{"formula": "low quartz (SiO2)", "case": "Na interstitial defect complexed with a C dopant on a Si site", "xc": "DFT-r2SCAN", "remark": "C_Si–Na_i can rearrange into a lower defect", "binding energy of the complex for C_Si^{•} + Na_i^{•} → (C_Si–Na_i)^{••} (positive if bound) [eV]": -0.41, "binding energy of the complex for C_Si^{×} + Na_i^{•} → (C_Si–Na_i)^{•} (positive if bound) [eV]": 0.28, "binding energy of the complex for C_Si^{×} + Na_i^{×} → (C_Si–Na_i)^{×} (positive if bound) [eV]": 1.99}
{"formula": "orthorhombic HfO2", "sg": "Pca21", "case": "Zr dopant on a Hf site complexed with a La dopant on a Hf site", "xc": "DFT-HSE06", "remark": "the host may rearrange around La_Hf–Zr_Hf(+2); the host may rearrange around La_Hf(+2)", "binding energy of the complex for Fermi level at the host's own trapped hole's level (positive if bound) [eV]": 0.01}
{"formula": "w-AlN", "case": "Ca dopant on an Al site complexed with a Be dopant on an Al site", "xc": "PBE0", "remark": "the host may rearrange around Be_Al–Ca_Al(+1)", "binding energy of the complex for Be_Al^{×} + Ca_Al^{•} → (Be_Al–Ca_Al)^{•} (positive if bound) [eV]": 0.93}
{"formula": "HfZrO4", "sg": "Pc", "case": "vacant O site complexed with a Sr dopant on a Hf site, an ordered alloy", "xc": "DFT-HSE06", "remark": "the host may rearrange around Sr_Hf–v_O(+2)", "binding energy of the complex for Sr_Hf^{×} + Va_O^{••} → (Sr_Hf–Va_O)^{••} (positive if bound) [eV]": 1.07}
{"formula": "3C-SiC", "sg": "F-43m", "case": "vacant C site complexed with an O dopant on a C site", "xc": "DFT-HSE06", "binding energy of the complex for O_C^{••} + Va_C^{••} → (O_C–Va_C)^{••••} (positive if bound) [eV]": -1.61, "binding energy of the complex for O_C^{••} + Va_C^{•} → (O_C–Va_C)^{•••} (positive if bound) [eV]": -0.17, "binding energy of the complex for O_C^{••} + Va_C^{×} → (O_C–Va_C)^{••} (positive if bound) [eV]": 1.25, "binding energy of the complex for O_C^{•} + Va_C^{×} → (O_C–Va_C)^{•} (positive if bound) [eV]": 1.76, "binding energy of the complex for O_C^{×} + Va_C^{×} → (O_C–Va_C)^{×} (positive if bound) [eV]": 2.16}
{"formula": "zinc-blende SiGe", "case": "germanium divacancy, an ordered alloy", "xc": "DFT-HSE06", "remark": "v_Ge–v_Ge(-1) can rearrange into a lower defect; v_Ge(-1) can rearrange into a lower defect", "binding energy of the complex for Fermi energy at mid-gap (positive if bound) [eV]": 1.73}
{"formula": "α-CaF2", "case": "H interstitial defect complexed with an Y dopant on a Ca site", "xc": "DFT-HSE06", "remark": "Y_Ca–H_i(+2) is lower with its parts further apart", "binding energy of the complex for Y_Ca^{•} + H_i^{•} → (Y_Ca–H_i)^{••} (positive if bound) [eV]": -0.60}
{"formula": "InGaZnO4", "sg": "P2/m", "case": "vacancy of Zn next to interstitial H, an ordered alloy", "xc": "DFT-HSE06", "remark": "the host may rearrange around v_Zn–H_i(+1); the host may rearrange around v_Zn(0)", "binding energy of the complex for Va_Zn^{×} + H_i^{•} → (Va_Zn–H_i)^{•} (positive if bound) [eV]": 1.70}
{"formula": "hexagonal La2O3", "case": "vacant La site complexed with a Hf dopant on a La site", "xc": "DFT-HSE06", "remark": "the host may rearrange around v_La(0)", "binding energy of the complex for Hf_La^{•} + Va_La^{×} → (Hf_La–Va_La)^{•} (positive if bound) [eV]": 0.53}
{"formula": "zincite (ZnO)", "case": "Na dopant on a Zn site complexed with a Na dopant on a Zn site", "xc": "DFT-HSE06", "remark": "a level of Na_Zn may be missing", "binding energy of the complex for Fermi energy at the valence band edge (positive if bound) [eV]": 0.47, "binding energy of the complex for Fermi energy at mid-gap (positive if bound) [eV]": -0.57, "binding energy of the complex for Fermi energy at the conduction band edge (positive if bound) [eV]": -0.57, "binding energy of the complex for neutral pair from neutral constituents (positive if bound) [eV]": 0.47}
{"formula": "tetragonal HfSiO4", "sg": "I41/amd", "case": "Ti dopant on a Hf site complexed with an Al dopant on a Si site", "xc": "DFT-HSE06", "binding energy of the complex for Al_Si^{•} + Ti_Hf^{•} → (Al_Si–Ti_Hf)^{••} (positive if bound) [eV]": 0.35, "binding energy of the complex for Al_Si^{•} + Ti_Hf^{×} → (Al_Si–Ti_Hf)^{•} (positive if bound) [eV]": 0.35, "binding energy of the complex for Al_Si^{×} + Ti_Hf^{×} → (Al_Si–Ti_Hf)^{×} (positive if bound) [eV]": 0.24, "binding energy of the complex for Al_Si′ + Ti_Hf^{×} → (Al_Si–Ti_Hf)′ (positive if bound) [eV]": 0.19, "binding energy of the complex for Al_Si′ + Ti_Hf′ → (Al_Si–Ti_Hf)′′ (positive if bound) [eV]": -0.35, "binding energy of the complex for Al_Si′ + Ti_Hf′′ → (Al_Si–Ti_Hf)′′′ (positive if bound) [eV]": -0.75}
{"formula": "bixbyite In2O3", "sg": "Ia-3", "case": "Si dopant on an In site complexed with a Ge dopant on an In site", "xc": "DFT-r2SCAN", "binding energy of the complex for Ge_In^{•} + Si_In^{•} → (Ge_In–Si_In)^{••} (positive if bound) [eV]": -0.13}
{"formula": "B3 AlAs", "case": "Si dopant on an Al site complexed with a C dopant on an As site", "xc": "DFT-r2SCAN", "binding energy of the complex for C_As′ + Si_Al^{•} → (C_As–Si_Al)^{×} (positive if bound) [eV]": 0.34}
{"formula": "zinc-blende CdTe", "case": "vacant Te site complexed with a P dopant on a Te site", "xc": "DFT-HSE06", "remark": "the host may rearrange around P_Te–v_Te(-1)", "binding energy of the complex for Fermi energy at the conduction band edge (positive if bound) [eV]": 0.19}
{"formula": "β-Ga2O3", "sg": "C2/m", "case": "Li on Ga's site next to S on O's site", "xc": "DFT-r2SCAN", "remark": "Li_Ga–S_O(+4) has rearranged away from the named sites; S_O(+4) may not be converged; the host may rearrange around S_O(+4)", "binding energy of the complex for Li_Ga^{×} + S_O^{••••} → (Li_Ga–S_O)^{••••} (positive if bound) [eV]": 6.09}
{"formula": "β-Si3N4", "sg": "P63/m", "case": "H interstitial defect complexed with an O dopant on a N site", "xc": "DFT-HSE06", "remark": "the host may rearrange around O_N–H_i(0); the host may rearrange around O_N(0)", "binding energy of the complex for neutral pair from neutral constituents (positive if bound) [eV]": 4.07}
{"formula": "wurtzite GaN", "case": "Sc dopant on a Ga site complexed with a Li dopant on a Ga site", "xc": "DFT-HSE06", "binding energy of the complex for Fermi energy at the valence band edge (positive if bound) [eV]": 0.07, "binding energy of the complex for Fermi energy at mid-gap (positive if bound) [eV]": 0.10, "binding energy of the complex for Fermi energy at the conduction band edge (positive if bound) [eV]": 0.10, "binding energy of the complex for neutral pair from neutral constituents (positive if bound) [eV]": 0.07}
{"formula": "argutite (GeO2)", "case": "vacant Ge site complexed with a Sb dopant on a Ge site", "xc": "DFT-r2SCAN", "remark": "v_Ge(-4) may not be converged; v_Ge can rearrange into a lower defect", "binding energy of the complex for Sb_Ge^{•} + Va_Ge′′′′ → (Sb_Ge–Va_Ge)′′′ (positive if bound) [eV]": 1.87}
{"formula": "alpha-Al2O3", "sg": "R-3c", "case": "vacant O site complexed with a Zn dopant on an Al site", "xc": "DFT-HSE06", "binding energy of the complex for Fermi energy at the valence band edge (positive if bound) [eV]": 0.24, "binding energy of the complex for Fermi energy at mid-gap (positive if bound) [eV]": 1.32, "binding energy of the complex for Fermi energy at the conduction band edge (positive if bound) [eV]": 0.88, "binding energy of the complex for neutral pair from neutral constituents (positive if bound) [eV]": 4.27}
{"formula": "cubic Y2O3", "sg": "Ia-3", "case": "Si on Y's site next to a vacancy of Y", "xc": "DFT-r2SCAN", "remark": "the host may rearrange around Si_Y–v_Y(-4); Si_Y–v_Y(-4) may not be converged", "binding energy of the complex for Si_Y′ + Va_Y′′′ → (Si_Y–Va_Y)′′′′ (positive if bound) [eV]": 0.19}
{"formula": "orthorhombic Si2N2O", "sg": "Cmc21", "case": "vacant N site complexed with a C dopant on a N site", "xc": "PBE0", "remark": "C_N–v_N can rearrange into a lower defect; v_N(+3) can rearrange into a lower defect; v_N can rearrange into a lower defect", "binding energy of the complex for C_N^{×} + Va_N^{•••} → (C_N–Va_N)^{•••} (positive if bound) [eV]": 0.24}
{"formula": "rhombohedral perovskite LaAlO3", "case": "vacant Al site complexed with a Mg dopant on an Al site", "xc": "PBE0", "remark": "the host may rearrange around Mg_Al–v_Al(+2); the host may rearrange around v_Al(+2); a lower state of v_Al(+2) may be missing; a level of Mg_Al–v_Al may be missing", "binding energy of the complex for Mg_Al^{×} + Va_Al^{••} → (Mg_Al–Va_Al)^{••} (positive if bound) [eV]": 0.93}
{"formula": "zinc-blende InP", "sg": "F-43m", "case": "Cd on In's site next to Sn on In's site", "xc": "DFT-HSE06", "binding energy of the complex for Cd_In′ + Sn_In^{•} → (Cd_In–Sn_In)^{×} (positive if bound) [eV]": 0.31}